Computed values

Calculations on HfO₈TiZr₂ (#6) with r2SCAN meta-GGA yield a cell volume of 238.8 Å³, a number of formula units Z of 1 and a volume per atom of 19.90 Å³.
With r2SCAN meta-GGA, we obtain for scheelite-type HfSiO4 (I41/a) a cell volume of 233.0 Å³ and a number of formula units Z of 4.
With EAM (force field), we obtain for Ti3MoCo4 (R-3m) a cell volume (hexagonal axes, Z = 3) of 336.8 Å³ and a volume per atom of 14.03 Å³.
With PBE+D3, we obtain for Cl₈O₂P₂ (#2) a cell volume (Z = 1) of 323.3 Å³.
With PET-OMat-S (machine-learned potential), we obtain for InGaAlAs3 (Pm) a cell volume (12 atoms) of 306.2 Å³.
Calculations on Ga₂NiSe₄ (#111) with AM05 yield a cell volume of 159.1 Å³, a number of formula units Z of 1 and a volume per atom of 22.73 Å³.
Calculations on Co₃Mn (#221) with LAK yield a cell volume of 50.71 Å³, a number of atoms in the cell of 4 and a volume per atom of 12.68 Å³.
Calculations on Pb4ZnS4Te (Imm2) with DFT-LDA yield a cell volume of 612.9 Å³ and a number of atoms in the cell of 20.
Calculations on MgSSeSn (#12) with optB88-vdW yield a cell volume of 375.2 Å³ and a number of formula units Z of 4.
With MACE-MPA-0 (machine-learned potential), we obtain for AgO₄SbZn (#82) a cell volume of 245.9 Å³ and a number of formula units Z of 2.
Calculations on Ni₄P₃Ti₂ (#62) with r²SCAN+rVV10 yield a cell volume of 428.8 Å³ and a number of atoms in the cell of 36.
Calculations on CdHgSeTe (#160) with Stillinger-Weber (force field) yield a cell volume (hexagonal axes) of 370.7 Å³ and a number of formula units Z of 3.
With r2SCAN meta-GGA, we obtain for BiCuLaSb (#129) a cell volume of 208.4 Å³ and a number of formula units Z of 2.
Calculations on Li₂HfF₆ (lithium hexafluorohafnate) (#162) with r2SCAN meta-GGA yield a cell volume (Z = 1) of 96.21 Å³.
With DFT (PBEsol), we obtain for MgPbZn (#194) a cell volume (6 atoms) of 130.9 Å³ and a volume per atom of 21.82 Å³.
Calculations on N₉Sc₂Ti₆W (#160) with r2SCAN meta-GGA yield a cell volume (hexagonal axes, Z = 9) of 1605 Å³.
With r2SCAN meta-GGA, we obtain for Cs₃F₉NaZn₂ (#164) a cell volume of 237.9 Å³, a number of formula units Z of 1 and a volume per atom of 15.86 Å³.
Calculations on Fe₉SiSn₂ (#71) with HSE12s (remark: doubtful: it relaxed to a cell whose proportions differ from the given one's by over 8%) yield a cell volume of 346.5 Å³ and a number of formula units Z of 2.
With r2SCAN meta-GGA, we obtain for Ag₄MgNiSr₆ (#38) a cell volume (24 atoms) of 763.7 Å³.
Calculations on AlIrMo₂Ru₄ (#166) with HSE06 hybrid DFT yield a cell volume (hexagonal axes) of 336.3 Å³, a number of formula units Z of 3 and a volume per atom of 14.01 Å³.
Calculations on Rh (metallic rhodium) with GFN1-xTB (tight binding) yield a cell volume (4 atoms) of 56.93 Å³.
Calculations on Co₂GeSn₂ (#69) with r2SCAN meta-GGA yield a cell volume of 1937 Å³ and a number of atoms in the cell of 120.
Calculations on BiP₃Y₄ (#221) with HSE06 hybrid DFT yield a cell volume of 198.8 Å³ and a number of atoms in the cell of 8.
With r²SCAN+U, we obtain for CoMnO₆Ru (#102) a cell volume of 170.3 Å³, a number of atoms in the cell of 18 and a volume per atom of 9.460 Å³.
Calculations on AuInNi (#194) with DFT (PBEsol) yield a cell volume (Z = 2) of 94.33 Å³ and a volume per atom of 15.72 Å³.
With r2SCAN meta-GGA, we obtain for α-calcium difluoride a cell volume of 160.9 Å³ and a number of formula units Z of 4.
Calculations on LiZn (P4/mmm) with DFT (PBEsol) (remark: doubtful) yield a cell volume of 28.30 Å³, a number of formula units Z of 1 and a volume per atom of 14.15 Å³.
With PET-OMat-S (machine-learned potential), we obtain for AsFe₆P₂ (#174) a cell volume of 103.0 Å³, a number of atoms in the cell of 9 and a volume per atom of 11.45 Å³.
With r2SCAN meta-GGA, we obtain for Ba₅SSe₄ (#71) a cell volume of 719.8 Å³ and a number of atoms in the cell of 20.
Calculations on CoOPdS (#160) with DFT (PBEsol) yield a cell volume (hexagonal axes, Z = 3) of 150.2 Å³.
Calculations on GeSn₃V₄ (#215) with PET-OMat-S (machine-learned potential) (remark: not the ground state) yield a cell volume of 224.2 Å³ and a number of formula units Z of 1.
Calculations on La2Mn2CSi2 (C2/m) with r2SCAN meta-GGA yield a cell volume of 255.4 Å³, a number of formula units Z of 2 and a volume per atom of 18.24 Å³.